Computed values

| Crystal | Space group | Theory | Result |
|---|---|---|---|
| AlBN2 | P3m1 | PET-OMAD-S (machine-learned potential) | cell volume (Z = 1) 32.88 Å³ |
| Nb3MoAl4 | I4mm | TM | cell volume 264.7 Å³; number of atoms in the cell 16; volume per atom 16.55 Å³ |
| Na2Zr4Au3 | I4/mmm | r²SCAN+rVV10 | cell volume 406.3 Å³; number of formula units Z 2; volume per atom 22.57 Å³ |
| Mg2C3 | C2/m | PET-MAD-S 1.6 (machine-learned potential) | cell volume 109.0 Å³; number of atoms in the cell 10 |
| LaOBiTe2 | P4/nmm | r2SCAN meta-GGA | cell volume 296.1 Å³; number of formula units Z 2 |
| FrRb2TaO4 | I-42m | HSE06 hybrid DFT | cell volume (Z = 2) 390.3 Å³ |
| SrMg2Zn2O5 | C2/m | DFT (PBEsol) | cell volume (20 atoms) 225.8 Å³ |
| La2TiMnS6 | Fm-3m | DFT (PBEsol) | cell volume 774.8 Å³; number of formula units Z 4; volume per atom 19.37 Å³ |
| ordered Sc0.5In0.25Ga0.25N | Pmm2 | DFT (PBE) | cell volume 92.33 Å³; number of atoms in the cell 8 |
| TiVMnCo | P4mm | r2SCAN meta-GGA | cell volume 49.72 Å³; number of formula units Z 1; volume per atom 12.43 Å³ |
| AgAu3S2 | R-3m | r²SCAN+rVV10 | cell volume (hexagonal axes, Z = 3) 408.1 Å³; volume per atom 22.67 Å³ |
| Mg16GaAl12 | R3m | r2SCAN meta-GGA | cell volume (hexagonal axes) 1706 Å³; number of formula units Z 3 |
| Na6CTe | Pmmm | DFT (PBE) | cell volume 266.3 Å³; number of formula units Z 1; volume per atom 33.29 Å³ |
| RbNaLiP | R3m | r²SCAN+rVV10 | cell volume (hexagonal axes) 336.8 Å³; number of formula units Z 3 |
| alpha-Sn | Fd-3m | DFT (PBEsol) | cell volume (8 atoms) 279.3 Å³; volume per atom 34.92 Å³ |
| Cs2PbSnBr6 | P4/mmm | DFT (PBE) | cell volume (Z = 1) 423.7 Å³ |